{"compound": "SeTe", "space_group": "P1, triclinic", "system": "at T = 300 K", "method": "r²SCAN+rVV10", "κ-weighted median phonon group velocity for transport along the least conductive direction [km s⁻¹]": 0.92, "median lifetime of heat-carrying phonons along the direction of lowest thermal conductivity [ps]": 10}
{"compound": "strontium metavanadate", "space_group": "Pnma, orthorhombic", "system": "at T = 600 K", "method": "r2SCAN meta-GGA", "κ-weighted median phonon group velocity for transport along the least conductive direction [km s⁻¹]": 1.9, "median lifetime of heat-carrying phonons along the direction of lowest thermal conductivity [ps]": 2.6}
{"compound": "scheelite-type potassium perrhenate", "system": "at T = 300 K", "method": "r2SCAN meta-GGA", "median group velocity of heat-carrying phonons [km s⁻¹]": 1.6, "median τ_ph (heat carriers) [ps]": 5.8}
{"compound": "Ta2AlC MAX phase", "space_group": "P63/mmc", "system": "at 600 K", "method": "r2SCAN meta-GGA", "v_median of heat carriers along the axis of largest κ [km s⁻¹]": 1.9, "median lifetime of heat-carrying phonons along the direction of highest thermal conductivity [ps]": 19}
{"compound": "potassium erbium oxide KErO₂", "space_group": "R3̄m, rhombohedral", "system": "at T = 300 K", "method": "r2SCAN meta-GGA", "κ-weighted median phonon group velocity for transport along the least conductive direction [km s⁻¹]": 2.2, "median lifetime of heat-carrying phonons along the direction of lowest thermal conductivity [ps]": 16}
{"compound": "Cs2Pt3Se4", "space_group": "Fmmm", "system": "at 300 K", "method": "r²SCAN+rVV10", "κ-weighted median phonon group velocity for transport along the least conductive direction [km s⁻¹]": 0.67, "median lifetime of heat-carrying phonons along the direction of lowest thermal conductivity [ps]": 20}
{"compound": "germanium disulfide", "space_group": "P4₂/nmc, tetragonal", "system": "at T = 600 K", "method": "r²SCAN+rVV10", "κ-weighted median phonon group velocity for transport along the least conductive direction [km s⁻¹]": 1.5, "median lifetime of heat-carrying phonons along the direction of lowest thermal conductivity [ps]": 16}
{"compound": "P₂Se₆Zr", "space_group": "R3, rhombohedral", "system": "at T = 600 K", "method": "r²SCAN+rVV10", "κ-weighted median phonon group velocity for transport along the least conductive direction [km s⁻¹]": 1.3, "median lifetime of heat-carrying phonons along the direction of lowest thermal conductivity [ps]": 15}